Formula  Symmetry  Theory  Result
orthorhombic La<sub>3</sub>Cu<sub>4</sub>Sn<sub>2</sub>Ge<sub>2</sub>  Immm, #71  r²SCAN  Ge 4p PDOS at E<sub>F</sub> (states/eV/Ge atom) 0.13
monoclinic CaCeCuS<sub>4</sub>  P2<sub>1</sub>/m, #11  r²SCAN  Ca 3d PDOS at E<sub>F</sub> (states/eV/Ca atom) 0.009; Ce 5d PDOS at E<sub>F</sub> (states/eV/Ce atom) 0.032; Ce 4f PDOS at E<sub>F</sub> (states/eV/Ce atom) 2.20; Cu 3d PDOS at E<sub>F</sub> (states/eV/Cu atom) 0.085; S 3p PDOS at E<sub>F</sub> (states/eV/S atom) 0.078
orthorhombic Ti<sub>11</sub>Rh<sub>9</sub>Pt<sub>4</sub>  Cmmm, #65  r²SCAN  Ti 3d PDOS at E<sub>F</sub> (states/eV/Ti atom) 0.66; Rh 4d PDOS at E<sub>F</sub> (states/eV/Rh atom) 0.22; Pt 5d PDOS at E<sub>F</sub> (states/eV/Pt atom) 0.18
orthorhombic MnRhCu<sub>14</sub>  Amm2, #38  r²SCAN  Mn 3d PDOS at E<sub>F</sub> (states/eV/Mn atom) 0.28; Rh 4d PDOS at E<sub>F</sub> (states/eV/Rh atom) 0.57; Cu 3d PDOS at E<sub>F</sub> (states/eV/Cu atom) 0.11
orthorhombic AcPt<sub>2</sub>Pb  Pmma, #51  r²SCAN  Ac 6d PDOS at E<sub>F</sub> (states/eV/Ac atom) 0.32; Ac 5f PDOS at E<sub>F</sub> (states/eV/Ac atom) 0.062; Pt 5d PDOS at E<sub>F</sub> (states/eV/Pt atom) 0.17; Pb 6s PDOS at E<sub>F</sub> (states/eV/Pb atom) 0.048; Pb 6p PDOS at E<sub>F</sub> (states/eV/Pb atom) 0.39
La6Co2Rh  P-31m  r²SCAN+rVV10  La 5d PDOS at E<sub>F</sub> (states/eV/La atom) 1.07; La 4f PDOS at E<sub>F</sub> (states/eV/La atom) 0.085; Co 3d PDOS at E<sub>F</sub> (states/eV/Co atom) 0.28; Rh 4d PDOS at E<sub>F</sub> (states/eV/Rh atom) 0.11
tetragonal HfGa  I4<sub>1</sub>/amd, #141  r²SCAN  Hf 5d PDOS at E<sub>F</sub> (states/eV/Hf atom) 0.67; Ga 4s PDOS at E<sub>F</sub> (states/eV/Ga atom) 0.003; Ga 4p PDOS at E<sub>F</sub> (states/eV/Ga atom) 0.091
monoclinic Ca<sub>3</sub>Zn<sub>2</sub>P<sub>4</sub>  C2/m, #12  r²SCAN  Ca 3d PDOS at E<sub>F</sub> (states/eV/Ca atom) 0.056; Zn 3d PDOS at E<sub>F</sub> (states/eV/Zn atom) 0.003; P 3p PDOS at E<sub>F</sub> (states/eV/P atom) 0.078